Simulation summary

| crystal | space group | case | theory | remark | migration barrier (in all three dimensions) [eV] |
|---|---|---|---|---|---|
| Cu2O | Pn-3m, #224 | B_i migration, cuprite, q = -1 | r²SCAN | The program warned of excitonic_instability at the lowest form or on the highest hop, so an electronic state may not be the lowest; The lowest form's or the saddle's largest moves, in the smaller cell and then in HSE06, add up to over 0.8 Å, so HSE06's value is less sure | 2.01 |